Computed values

crystal  symmetry  case  observed  theory  remark  result
PaCrPtO$_{6}$  P$\bar{3}$1c  -  -  r²SCAN  -  electrons per atom (filled shells, Pt 5d) 7.6; band centre from the valence band top (filled shells, Pt 5d) -4.36 eV; electrons per atom (filled shells, Cr 3d) 4.0; band centre from the valence band top (filled shells, Cr 3d) -1.91 eV; electrons per atom (filled shells, Pa 6d) 1.6; band centre from the valence band top (filled shells, Pa 6d) -4.49 eV
FeLiBO$_{3}$  P1  -  -  r2SCAN+U  -  energy above hull 6 meV/atom; density 3.44 g/cm³
CoMn$_{2}$Ti$_{3}$P$_{6}$O$_{24}$  P1  -  -  HSE06  -  sizes of the largest moments within atomic spheres (Mn) 4.36 μB; sizes of the largest moments within atomic spheres (Co) 2.62 μB
InAu$_{6}$Y  Pmm2  -  -  r²SCAN  -  states at the Fermi level 0.32 per eV per atom
Al2B3As3Sb2  Imm2  at 4 GPa  -  PBEsol  -  lowest optical phonon at the zone centre (negative if imaginary) 47.61 cm⁻¹
LaTa3O9  C2/m  -  LaTa3O9 (perovskite): band gap = 3.87 eV  GW (G0W0 from r2SCAN)  -  quasiparticle weight at valence top 0.75; quasiparticle weight at conduction bottom 0.81; calculated band gap with spin-orbit coupling 4.10 eV
Y(NO$_{3}$)$_{3}$ (yttrium nitrate)  P2$_{1}$/c  -  -  r²SCAN  -  r2SCAN gap without the coupling 3.92 eV
54HfO$_{2}$·46TiO$_{2}$ glass  -  -  -  r2SCAN+rVV10  a learned potential made the glass  harmonic heat capacity (500 K) 0.440 J/(g K); harmonic heat capacity (600 K) 0.456 J/(g K)